Crystal & Space group & System & Functional & Remark & Result \\
\hline
rhombohedral KLaS2(0001) on a rhombohedral RbSmS2(0001) substrate, coincidence cell 2 & - & - & r²SCAN+rVV10 & - & ideal work of separation 1.24 J/m²; shortest interatomic distance across the interface 3.24 Å; potential step due to the interface dipole 0.272 eV \\
I41/amd YSi2(103) on P21 Te2O5(100) & - & - & r²SCAN+rVV10 with HSE06 band edges & this method failed a lab check: a barrier's change between two metals on one substrate & electron barrier height 0.20 eV; hole barrier height 3.13 eV \\
HgCd3Ca4Ge4 & I-42m, tetragonal & - & LAK & doubtful: it includes the strain energy of another functional's geometry & E_f -0.33 eV atom⁻¹ \\
Al2MoSc & Immm, orthorhombic & - & r2SCAN meta-GGA & - & elastic modulus c44 80.2 GPa; elastic modulus c55 137 GPa; elastic modulus c66 91.2 GPa \\
MgAu5Zn6 & Immm & - & r2SCAN meta-GGA & - & width of the hyperbolic region 0.00 eV; interband ε_2 averaged over 800–2500 nm 48 \\
ZnPt8Mn2 & C2/m, monoclinic & - & r2SCAN meta-GGA & - & magnitude of the Zn quadrupole coupling constant 3.10 MHz; highest zero-field quadrupole resonance frequency of the Zn nuclei 0.838 MHz \\
Ca2PdPt2 & C2/c & - & r2SCAN meta-GGA & - & 3d-projected local density of states at the Fermi level per eV per calcium atom 0.19; 4d-projected local density of states at the Fermi level per eV per palladium atom 0.26; 5d-projected local density of states at the Fermi level per eV per platinum atom 0.24 \\
rubidium hexafluoroplatinate(IV) (Rb2PtF6) & P-3m1, trigonal & free holes & r²SCAN+SOC & The holes are so heavy that they may hop rather than move in bands, which the calculation assumes & maximum S²σ/τ at 300 K 2.6 ×10¹⁰ W/(m K² s); maximum S²σ/τ at 600 K 1.5 ×10¹⁰ W/(m K² s); maximum S²σ/τ at 900 K 1.0 ×10¹⁰ W/(m K² s) \\
orthorhombic zirconium(IV) nitride & - & nitrogen interstitial & DD-RSH-CAM & further charges may be stable & (+3/+1) level relative to the valence band maximum 0.53 eV; (+3/+1) level's depth below the conduction band minimum 1.43 eV; (+1/-1) level relative to the valence band maximum 1.11 eV; (+1/-1) level's depth below the conduction band minimum 0.86 eV; (-1/-3) level relative to the valence band maximum 1.91 eV; (-1/-3) level's depth below the conduction band minimum 0.06 eV \\
potassium gallium hydride (KGaH4) & Pnma, orthorhombic & free holes & r²SCAN+SOC & - & Seebeck coefficient α for a doping density of 1e+18/cm³ at 900 K 815 uV/K; Seebeck coefficient α for a doping density of 1e+19/cm³ at 900 K 617 uV/K; Seebeck coefficient α for a doping density of 1e+20/cm³ at 900 K 419 uV/K; Seebeck coefficient α for a doping density of 1e+21/cm³ at 900 K 224 uV/K \\
YPd2Ag & P4/mmm & - & r2SCAN meta-GGA & - & average Y Bader charge 1.74 e; average Pd Bader charge -0.71 e; average Ag Bader charge -0.32 e \\
amorphous Si0.92B0.08O0.121N1.226 & - & - & r²SCAN+rVV10 & a learned potential made the glass & harmonic heat capacity at 500 K 0.973 J/(g K); harmonic heat capacity at 600 K 1.05 J/(g K) \\
C13H18N2O2S & P-1, triclinic & - & r²SCAN+rVV10 & - & V/N 8.6 Å^3/atom \\
Ti2HfMoC4 & C2/m & on the lattice of Ti2VMoC4 & DFT (PBEsol) & - & calculated bandgap energy 0.00 eV \\
Na2TiCl6 & P-3m1 & - & PET-OMat-S (machine-learned potential) & doubtful: it relaxed to a cell whose proportions differ from the given one's by over 8% & V/N 30.3 Å^3/atom \\
barium monoferrite (Fe2BaS4) & - & - & r2SCAN meta-GGA & - & pressure coefficient of the highest-frequency mode 7.7 cm-1/GPa; mode Grüneisen parameter γ of the highest optical phonon 0.59; minimum mode Grüneisen parameter for frequencies at or above 50 cm-1 0.0; bulk modulus 31 GPa \\
CuCoLa2Ge4 & Amm2, orthorhombic & - & r2SCAN meta-GGA & - & DOS at E_F 0.42 per eV per atom \\
Chevrel-phase Mo3S4 & - & - & G0W0 from r²SCAN & - & excited-electron lifetime at 2 eV from one-shot GW 5.2 fs; electron inelastic mean free path λ at 2 eV in the G0W0 approximation 0.7 nm; electron inelastic mean free path λ at 5 eV in the G0W0 approximation 0.3 nm; hot-hole lifetime at 2 eV (G0W0) 4.3 fs; G0W0 hole inelastic mean free path at 2 eV 0.6 nm \\
zinc iodate (Zn(IO3)2) & P21, monoclinic & calculated at 600 K & r2SCAN meta-GGA & - & phonon frequency below which 50% of the heat is carried 39 1/cm; phonon frequency below which 90% of the heat is carried 129 1/cm \\
CuMgBr4 & C2/m & - & r²SCAN+rVV10 & - & formation energy relative to the convex hull 40 meV/atom; cohesive energy 3.00 eV atom⁻¹; mass density 4.49 g/cm^3 \\
InZnTi4N2 & P-6m2, hexagonal & - & DFT (PBEsol) & - & incompressibility 149 GPa \\
AlFeIr2 & P4/mmm, tetragonal & - & r2SCAN meta-GGA & - & 5d-projected local density of states at the Fermi level per eV per iridium atom 0.45; 3d-projected local density of states at the Fermi level per eV per iron atom 0.46; 3p-projected local density of states at the Fermi level per eV per aluminum atom 0.023 \\
SnIn9Mg2 & P4/mmm, tetragonal & neutral indium vacancy (site 4 of 4), supercell of 24 atoms & HSE06 hybrid DFT & - & density of states within about 0.4 eV of the Fermi energy 0.400 states/eV per atom \\
Ca3Au3Al & C2/m & - & r2SCAN meta-GGA & - & shortest Au–Al bond length 2.53 Å; first-neighbor distance r(Au–Au) 2.82 Å; shortest Ca–Au bond length 3.06 Å \\
Ba2VO9P2 & C2/c, monoclinic & - & r²SCAN+U & - & shortest P–O bond length 1.52 Å; shortest V–O bond length 1.63 Å; shortest Ba–O bond length 2.72 Å \\
CaSnxZr1−xO3 (x = 0.5) & Pnma, orthorhombic & random solid solution & r2SCAN meta-GGA & - & E_f -3.05 eV atom⁻¹ \\
In2Ni2Sc & P4/nmm, tetragonal & - & r2SCAN meta-GGA & - & Bader volume averaged over Sc sites 13.0 Å3; Bader volume averaged over Ni sites 17.5 Å3; Bader volume averaged over In sites 21.2 Å3 \\
NpAc2K3Se6 & C2/m, monoclinic & - & r²SCAN+rVV10 & - & shortest Np–Se bond length 2.99 Å; shortest Ac–Se bond length 3.11 Å; shortest K–Se bond length 3.31 Å \\
xenotime-type scandium arsenate & - & (101) surface plane, outermost layer Sc, subsurface 2 O, from the bulk band edges & HSE06 hybrid DFT & - & surface ionisation energy 7.76 eV \\
molybdenum triselenide (MoSe3) & P2, monoclinic & - & r²SCAN+rVV10 & - & mass density 5.25 g/cm^3; formation energy with respect to competing phases 48 meV/atom; cohesive energy 4.04 eV atom⁻¹ \\
GaTi2N & P63/mmc, hexagonal & - & SCAN & - & C33 305 GPa; C44 132 GPa; C66 122 GPa \\
TaCu2AgSe4 & P-42m, tetragonal & fluorine atom occupying a selenium lattice site & r²SCAN+rVV10 with HSE06 band edges & - & (+1/0) level relative to the valence band maximum 1.46 eV; (+1/0) level's depth below the conduction band minimum 0.85 eV; (0/-1) level relative to the valence band maximum 1.61 eV; (0/-1) level's depth below the conduction band minimum 0.70 eV \\